Computed values

formula  space group  system  functional  remark  theoretical band gap [eV]
tetragonal TaCu2Al  P4/mmm  -  LAK  -  0.00
rhombohedral InAlO3  R-3  -  B1WC  -  4.07
rhombohedral CuMg3O4  R-3m  on the lattice of CdMg3O4  HSE06  -  0.00
monoclinic ordered ReS1.5Te0.5  Pm  -  HSE06+D3(BJ)  doubtful  0.40